Calculated properties

[r2SCAN+SOC] Pt2TeSe3 [C2/m] (remark: The undoped crystal's own electrons and holes change the coefficient by 10 μV/K or more up to 10²⁰ per cm³ at 300 K, up to 10²⁰ at 600 K and up to 10²¹ at 900 K, and the second set's often at heavier doping and lower temperature too. Those values, of which some even have their sign reversed, hang on the gap, and on giving electrons and holes the same relaxation time. r2SCAN usually makes a gap too narrow. HSE06 gives these bands a gap of 0.30 eV): undoped Seebeck coefficient (third, 300 K) = 107 μV/K, undoped Seebeck coefficient (third, 600 K) = -26 μV/K, undoped Seebeck coefficient (third, 900 K) = -79 μV/K
[DFT (r2SCAN)] chalcopyrite MgGeAs2: powder d = 107 pm/V, largest d with pump and harmonic polarised alike = 147 pm/V, Miller ratio = 0.146 pm/V
[r2SCAN+U] LaTiF6 [No. 71]: electron mass (along b) = 3.5 m_e, electron mass (along a) = 5.1 m_e, electron mass (along c) = 14 m_e
[DFT (r2SCAN)] LaRu2IrB2 [No. 65], 99Ru Mössbauer spectrum: isomer shift against Ru metal (Ru) = -0.24 mm/s, quadrupole coupling (Ru) = 0.45 mm/s, field gradient Vzz (Ru) = 5.75 ×10²¹ V/m², field gradient's asymmetry (Ru) = 0.39
[DFT (r2SCAN)] Ta4Co5Sb5 [No. 82]: gap slope with pressure = 5.1 meV/GPa, calculated gap slope with log volume = -0.81 eV, calculated least direct gap slope with log volume = -1.04 eV, hydrostatic bulk modulus = 160 GPa
[PBEsol on HSE06 bands+SOC] CuPt-ordered Ga0.5Al0.5As, (0001) biaxial strain, ε = +1.5% (remark: doubtful): electron mobility at 300 K (mean over directions) = 3935 cm²/(V s), electron mobility at 300 K (in the strained plane, on average) = 4419 cm²/(V s), electron mobility at 300 K (normal to the strained plane) = 2967 cm²/(V s), hole mobility at 300 K (mean over directions) = 348.7 cm²/(V s), hole mobility at 300 K (in the strained plane, on average) = 162.7 cm²/(V s), hole mobility at 300 K (normal to the strained plane) = 720.7 cm²/(V s)
[r2SCAN+rVV10] Ia-3 yttrium oxide (110)/Im-3m molybdenum (110) (remark: an idealized interface; this method failed its lab check): inverse interface capacitance with relaxed ions = -0.1 m²/F, added equivalent oxide thickness with relaxed ions = -0.1 Å
[r2SCAN+rVV10] GaB2As2Sb [No. 44], (100) biaxial strain, ε = +1%: volume = 17.9 Å³/atom
[r2SCAN+rVV10] MgAl2Te3Se [No. 1], temperature: 300 K: cubic forces at classical thermal displacements percent of harmonic = 19, four phonon percent of heat carrying phonons scattering = 8, tunnelling percent of conductivity = 1
[PBEsol+SOC] VRh [No. 65], (100) biaxial strain, ε = +3%: density of states within about 0.2 eV of the Fermi level = 0.767 states/eV per atom, mean Fermi velocity = 2.462 10⁵ m/s
[DFT (r2SCAN)] Ca5ZnPb3 [No. 193]: field gradient Vzz (Zn) = -1.13 ×10²¹ V/m², field gradient's asymmetry (Zn) = 0.00, quadrupole coupling size (Zn) = 3.33 MHz, highest NQR line (Zn) = 0.999 MHz, field gradient Vzz (Pb) = -44.0 ×10²¹ V/m², field gradient's asymmetry (Pb) = 0.66
[the RPA on formation and cohesion (on r2SCAN's orbitals)] LaMg2H7 [P41212]: formation energy by the RPA = -0.40 eV per atom